Computed values

ZnInAlTeSe3 [P1] / r2SCAN + spin-orbit coupling / undoped electrical conductivity over relaxation time at 900 K: 0.00013 ×10¹⁸ per Ω m s
trigonal magnesium beryllium arsenide MgBe₂As₂ [P3̄m1, #164] / HSE06 + spin-orbit coupling / undoped electrical conductivity over relaxation time at 600 K: 0.0011 ×10¹⁸ per Ω m s / undoped electrical conductivity over relaxation time at 900 K: 0.031 ×10¹⁸ per Ω m s
monoclinic barium silver vanadium sulfide BaAgVS₄ [P2₁/m, #11] / r2SCAN + spin-orbit coupling (remark: The undoped crystal's own electrons and holes change the coefficient by 10 μV/K or more up to 10¹⁸ per cm³ at 900 K, and the second set's often at heavier doping and lower temperature too. Those values hang on the gap, and on giving electrons and holes the same relaxation time. r2SCAN usually makes a gap too narrow) / σ/τ in the direction of maximum conductivity at zero doping and T = 600 K: 0.00018 ×10¹⁸ per Ω m s / σ/τ in the direction of maximum conductivity at zero doping and T = 900 K: 0.012 ×10¹⁸ per Ω m s / second-largest principal value of intrinsic σ/τ at 600 K: 0.00014 ×10¹⁸ per Ω m s / second-largest principal value of intrinsic σ/τ at 900 K: 0.0093 ×10¹⁸ per Ω m s / undoped σ/τ along the least conducting axis at 600 K: 0.00010 ×10¹⁸ per Ω m s / undoped σ/τ along the least conducting axis at 900 K: 0.0066 ×10¹⁸ per Ω m s
TlLuTe2 [R-3m] / HSE06 + spin-orbit coupling / undoped electrical conductivity over relaxation time at 600 K: 0.0035 ×10¹⁸ per Ω m s / undoped electrical conductivity over relaxation time at 900 K: 0.078 ×10¹⁸ per Ω m s
rhombohedral gold iridium selenide AuIrSe₂ [R3̄m, #166] / HSE06 + spin-orbit coupling / intrinsic electrical conductivity in the a direction divided by the relaxation time at 900 K: 0.0031 ×10¹⁸ per Ω m s / intrinsic c-axis conductivity per unit relaxation time (σc/τ) at T = 900 K: 0.0050 ×10¹⁸ per Ω m s
tetragonal SrZnSbF [P4/nmm, #129] / r2SCAN + spin-orbit coupling (remark: The undoped crystal's own electrons and holes change the coefficient by 10 μV/K or more up to 10¹⁹ per cm³ at 300 K, up to 10²⁰ at 600 K and up to 10²⁰ at 900 K, and the second set's often at heavier doping and lower temperature too. Those values, of which some even have their sign reversed, hang on the gap, and on giving electrons and holes the same relaxation time. r2SCAN usually makes a gap too narrow. HSE06 gives these bands a gap of 0.35 eV) / undoped electrical conductivity over relaxation time at 300 K: 2.5 ×10¹⁸ per Ω m s / undoped electrical conductivity over relaxation time at 600 K: 5.7 ×10¹⁸ per Ω m s / undoped electrical conductivity over relaxation time at 900 K: 9.4 ×10¹⁸ per Ω m s
α-Zr₂N₂S / HSE06 + spin-orbit coupling / undoped electrical conductivity over relaxation time at 900 K: 0.00073 ×10¹⁸ per Ω m s
tetragonal hafnium iridium boride Hf₃Ir₅B₂ [P4/mbm, #127] / HSE06 + spin-orbit coupling / undoped electrical conductivity over relaxation time at 300 K: 530 ×10¹⁸ per Ω m s / undoped electrical conductivity over relaxation time at 600 K: 530 ×10¹⁸ per Ω m s / undoped electrical conductivity over relaxation time at 900 K: 520 ×10¹⁸ per Ω m s
tetragonal copper tungsten telluride Cu₂WTe₄ [I4̄2m, #121] / HSE06 + spin-orbit coupling / intrinsic electrical conductivity in the a direction divided by the relaxation time at 600 K: 0.00074 ×10¹⁸ per Ω m s / intrinsic electrical conductivity in the a direction divided by the relaxation time at 900 K: 0.034 ×10¹⁸ per Ω m s / intrinsic c-axis conductivity per unit relaxation time (σc/τ) at T = 600 K: 0.00038 ×10¹⁸ per Ω m s / intrinsic c-axis conductivity per unit relaxation time (σc/τ) at T = 900 K: 0.014 ×10¹⁸ per Ω m s
tetragonal Cd₂OSe [I4̄2d, #122] / r2SCAN + spin-orbit coupling (remark: The undoped crystal's own electrons and holes change the coefficient by 10 μV/K or more up to 10¹⁸ per cm³ at 300 K, up to 10¹⁹ at 600 K and up to 10²⁰ at 900 K, and the second set's often at heavier doping and lower temperature too. Those values, of which some even have their sign reversed, hang on the gap, and on giving electrons and holes the same relaxation time. r2SCAN usually makes a gap too narrow. HSE06 gives these bands a gap of 0.81 eV) / intrinsic electrical conductivity in the a direction divided by the relaxation time at 300 K: 0.0082 ×10¹⁸ per Ω m s / intrinsic electrical conductivity in the a direction divided by the relaxation time at 600 K: 0.33 ×10¹⁸ per Ω m s / intrinsic electrical conductivity in the a direction divided by the relaxation time at 900 K: 1.3 ×10¹⁸ per Ω m s / intrinsic c-axis conductivity per unit relaxation time (σc/τ) at T = 300 K: 0.014 ×10¹⁸ per Ω m s / intrinsic c-axis conductivity per unit relaxation time (σc/τ) at T = 600 K: 0.48 ×10¹⁸ per Ω m s / intrinsic c-axis conductivity per unit relaxation time (σc/τ) at T = 900 K: 1.8 ×10¹⁸ per Ω m s
rhombohedral Cd₅SeS₄ [R3m, #160] / r2SCAN + spin-orbit coupling / intrinsic electrical conductivity in the a direction divided by the relaxation time at 600 K: 7.4e-05 ×10¹⁸ per Ω m s / intrinsic electrical conductivity in the a direction divided by the relaxation time at 900 K: 0.0047 ×10¹⁸ per Ω m s / intrinsic c-axis conductivity per unit relaxation time (σc/τ) at T = 600 K: 5.8e-05 ×10¹⁸ per Ω m s / intrinsic c-axis conductivity per unit relaxation time (σc/τ) at T = 900 K: 0.0038 ×10¹⁸ per Ω m s
CdZn3Se4 [Amm2] / r2SCAN + spin-orbit coupling / undoped electrical conductivity over relaxation time at 900 K: 0.00073 ×10¹⁸ per Ω m s
monoclinic Zr₂SeS₃ [C2/m, #12] / HSE06 + spin-orbit coupling / σ/τ in the direction of maximum conductivity at zero doping and T = 600 K: 4.9e-05 ×10¹⁸ per Ω m s / σ/τ in the direction of maximum conductivity at zero doping and T = 900 K: 0.0059 ×10¹⁸ per Ω m s / second-largest principal value of intrinsic σ/τ at 600 K: 4.6e-05 ×10¹⁸ per Ω m s / second-largest principal value of intrinsic σ/τ at 900 K: 0.0052 ×10¹⁸ per Ω m s / undoped σ/τ along the least conducting axis at 600 K: 2.2e-05 ×10¹⁸ per Ω m s / undoped σ/τ along the least conducting axis at 900 K: 0.0028 ×10¹⁸ per Ω m s
trigonal Sn₂Sb₂Te₅ [P3̄m1, #164] / HSE06 + spin-orbit coupling / undoped electrical conductivity over relaxation time at 300 K: 0.029 ×10¹⁸ per Ω m s / undoped electrical conductivity over relaxation time at 600 K: 0.59 ×10¹⁸ per Ω m s / undoped electrical conductivity over relaxation time at 900 K: 2.3 ×10¹⁸ per Ω m s
BaPt [P63/mmc] / HSE06 + spin-orbit coupling / undoped electrical conductivity over relaxation time at 300 K: 92 ×10¹⁸ per Ω m s / undoped electrical conductivity over relaxation time at 600 K: 99 ×10¹⁸ per Ω m s / undoped electrical conductivity over relaxation time at 900 K: 110 ×10¹⁸ per Ω m s
rhombohedral bismuth indium sulfide Bi₃InS₆ [R3m, #160] / r2SCAN + spin-orbit coupling (remark: The undoped crystal's own electrons and holes change the coefficient by 10 μV/K or more up to 10¹⁸ per cm³ at 600 K and up to 10¹⁹ at 900 K, and the second set's often at heavier doping and lower temperature too. Those values, of which some even have their sign reversed, hang on the gap, and on giving electrons and holes the same relaxation time. r2SCAN usually makes a gap too narrow. HSE06 gives these bands a gap of 0.81 eV) / undoped electrical conductivity over relaxation time at 300 K: 1.5e-05 ×10¹⁸ per Ω m s / undoped electrical conductivity over relaxation time at 600 K: 0.012 ×10¹⁸ per Ω m s / undoped electrical conductivity over relaxation time at 900 K: 0.15 ×10¹⁸ per Ω m s
monoclinic La₄Te₃S₄ [C2/m, #12] / r2SCAN + spin-orbit coupling / undoped electrical conductivity over relaxation time at 900 K: 0.00015 ×10¹⁸ per Ω m s
kiddcreekite (Cu₆SnWS₈) / r2SCAN + spin-orbit coupling (remark: The undoped crystal's own electrons and holes change the coefficient by 10 μV/K or more up to 10¹⁸ per cm³ at 600 K and up to 10¹⁹ at 900 K, and the second set's often at heavier doping and lower temperature too. Those values hang on the gap, and on giving electrons and holes the same relaxation time. r2SCAN usually makes a gap too narrow. HSE06 gives these bands a gap of 1.60 eV) / undoped electrical conductivity over relaxation time at 600 K: 0.0043 ×10¹⁸ per Ω m s / undoped electrical conductivity over relaxation time at 900 K: 0.078 ×10¹⁸ per Ω m s
hexagonal intermetallic YZnSn [P6₃/mmc, #194] / HSE06 + spin-orbit coupling / intrinsic electrical conductivity in the a direction divided by the relaxation time at 300 K: 130 ×10¹⁸ per Ω m s / intrinsic electrical conductivity in the a direction divided by the relaxation time at 600 K: 130 ×10¹⁸ per Ω m s / intrinsic electrical conductivity in the a direction divided by the relaxation time at 900 K: 140 ×10¹⁸ per Ω m s / intrinsic c-axis conductivity per unit relaxation time (σc/τ) at T = 300 K: 70 ×10¹⁸ per Ω m s / intrinsic c-axis conductivity per unit relaxation time (σc/τ) at T = 600 K: 70 ×10¹⁸ per Ω m s / intrinsic c-axis conductivity per unit relaxation time (σc/τ) at T = 900 K: 71 ×10¹⁸ per Ω m s
tetragonal magnesium cadmium zinc telluride MgCdZn₂Te₄ [I4̄2m, #121] / r2SCAN + spin-orbit coupling / intrinsic electrical conductivity in the a direction divided by the relaxation time at 900 K: 0.00021 ×10¹⁸ per Ω m s / intrinsic c-axis conductivity per unit relaxation time (σc/τ) at T = 900 K: 0.00019 ×10¹⁸ per Ω m s